{"compound": "Ba1 F5 Sb1", "space_group": "Pbcm, no. 57", "system": "holes in the valence band", "method": "r2SCAN+SOC", "Seebeck coefficient at 600 K and a carrier concentration of 1e+18 cm⁻³ [μV/K]": 703, "Seebeck coefficient at 600 K and a carrier concentration of 1e+19 cm⁻³ [μV/K]": 505, "Seebeck coefficient at 600 K and a carrier concentration of 1e+20 cm⁻³ [μV/K]": 308, "Seebeck coefficient at 600 K and a carrier concentration of 1e+21 cm⁻³ [μV/K]": 128}
{"compound": "Ag8 Ba3", "space_group": "Immm, no. 71", "method": "r2SCAN", "ρ [g cm⁻³]": 6.94}